{"compound": "amorphous AlLuO3 on GaN", "method": "dielectric-dependent PBE0", "remark": "a learned potential made the glass", "theoretical E_g of the dielectric [eV]": 6.40}
{"compound": "Be0.8Ti0.2O1.2 on a 4H-SiC substrate", "method": "dielectric-dependent PBE0", "remark": "a learned potential made the glass", "theoretical E_g of the dielectric [eV]": 6.125}